Calculated properties

According to r2SCAN with spin–orbit coupling, CaCs<sub>6</sub>Cl<sub>8</sub> (R-3) has a spin-splitting energy ΔE (VB) of 0.00 meV, a VB spin-splitting coefficient α of 0.00 eV Å, a conduction band spin-splitting energy of 0.00 meV and a conduction-band spin-splitting constant α of 0.00 eV Å.